Simulation summary

hybrid DFT (HSE06) predicts that a vacancy on the F sublattice in La3NbO4Se2F2 (Pnma) (Wyckoff 4c, x = 0.06, y = 0.25, z = 0.83) (remark: further charges may be stable; By its imaginary polar vibration the perfect crystal would distort at 0 K, and these numbers are for the undistorted form) has a (+/0) CTL above the VBM of 2.15 eV and a (+/0) CTL below the CBM of 0.52 eV.
DFT (r2SCAN) gives ScTiW2C3 (Cm) a CIE 1976 lightness of 76, a CIELAB a* of -1, a CIELAB b* (+ yellow, − blue) of 3 and a chroma (C*_ab) of 3.